Simulation summary

* ordered Sn0.5Si0.125Ge0.375 (Pmm2, #25), shear strain of +2.25% between the [001] and [100] directions: PBEsol lowest optical phonon at the zone centre (negative if imaginary) 29.82 cm⁻¹
* LiOsAs2O6 (R3, #146): SevenNet-0 (machine-learned potential) lowest optical phonon at the zone centre (negative if imaginary) 67.99 cm⁻¹
* pyrite-type SiO2 (Pa-3, #205), under an applied pressure of 3 GPa: non-SCC DFTB (tight binding) lowest optical phonon at the zone centre (negative if imaginary) 375.1 cm⁻¹
* Sc2Mn2Ni3Ru (Fmmm, #69): SevenNet-l3i5 (machine-learned potential) lowest optical phonon at the zone centre (negative if imaginary) -68.56 cm⁻¹
* Ta2WReP4 (P-6m2): SevenNet-l3i5 (machine-learned potential) lowest optical phonon at the zone centre (negative if imaginary) 72.74 cm⁻¹
* Rb2AuH5 (I4mm, #107): PBEsol+D3(BJ) lowest optical phonon at the zone centre (negative if imaginary) 67.63 cm⁻¹
* ordered Cd0.75Hg0.25Se0.5S0.25Te0.25 (Cm, #8): Stillinger-Weber (force field) lowest optical phonon at the zone centre (negative if imaginary) 54.92 cm⁻¹
* CuPd2In (Fm-3m, #225): r2SCAN lowest optical phonon at the zone centre (negative if imaginary) 128.3 cm⁻¹
* WTiGe2 (P-6m2, #187): PET-OMAD-S (machine-learned potential) lowest optical phonon at the zone centre (negative if imaginary) 140.8 cm⁻¹
* CoPtCu10 (C2/m), at 3 GPa: PBEsol lowest optical phonon at the zone centre (negative if imaginary) 99.90 cm⁻¹
* Nb2VAlN2 (Imm2, #44): PBEsol lowest optical phonon at the zone centre (negative if imaginary) 108.8 cm⁻¹, electron-phonon coupling constant λ 0.800, electrons' mean free path at 300 K 2.023 nm
* wolframite-type ScNbO4 (P2/c), +1% uniaxial strain along [001]: r2SCAN lowest optical phonon at the zone centre (negative if imaginary) 137.9 cm⁻¹, mean electronic relative permittivity 4.990, long-wavelength refractive index (mean over directions) 2.234